Computed values

Y5Hf3N8 (R-3m)
functional: r2SCAN+rVV10
total magnetic moment: 0.00 μB/formula unit

TlYCu$_2$F$_8$ (I422)
functional: r2SCAN+U
total magnetic moment: 0.00 μB/formula unit

NbW$_2$Co$_4$ (I4mm)
functional: LDA+SOC
remark: another spin order may be lower
total magnetic moment: 3.77 μB/formula unit

Ca$_2$Mn$_2$ScO$_7$ (P1)
functional: r2SCAN+U
remark: the magnetic order is undecided
total magnetic moment: 7.00 μB/formula unit

Li$_3$TlCr$_2$F$_{12}$ (P$\bar{3}$)
functional: PBE+U
remark: another spin order may be lower
total magnetic moment: 5.99 μB/formula unit

Eu$_2$ZnGe$_2$OS$_6$ (P$\bar{4}$2$_1$m)
functional: AM05
remark: in its own antiferromagnetic order
total magnetic moment: 0.00 μB/formula unit

RbLu$_2$TaO$_6$ (Cm)
functional: r2SCAN+rVV10
total magnetic moment: 0.00 μB/formula unit

Ca$_7$CuAl$_{17}$Se$_{32}$ (P1)
functional: r2SCAN meta-GGA
total magnetic moment: 0.00 μB/formula unit

Hg$_3$SiS$_2$F$_6$ (P$\bar{3}$m1)
functional: HSE06+D3
total magnetic moment: 0.00 μB/formula unit

Rb$_2$OsF$_6$ (Fm$\bar{3}$m)
functional: HSE06 hybrid DFT
remark: another spin order may be lower
total magnetic moment: 2.00 μB/formula unit

CuMg(SeO$_3$)$_2$ (C2/m)
functional: r2SCAN meta-GGA
total magnetic moment: 0.00 μB/formula unit

GdRh$_2$Si$_2$ (I4/mmm)
functional: B3LYP
remark: in its own antiferromagnetic order
total magnetic moment: 0.00 μB/formula unit

Ni$_2$ZrAl (P6$_3$/mmc)
functional: r2SCAN meta-GGA
total magnetic moment: 0.00 μB/formula unit

K3RbNi2O4 (Amm2)
functional: r2SCAN meta-GGA
remark: another spin order may be lower
total magnetic moment: 4.0 μB/formula unit

clausthalite (lead monoselenide)
functional: r2SCAN+rVV10
total magnetic moment: 0.00 μB/formula unit

Sc$_2$Ti$_2$O$_7$ (C2/m)
functional: DFT (PBEsol)
total magnetic moment: 0.00 μB/formula unit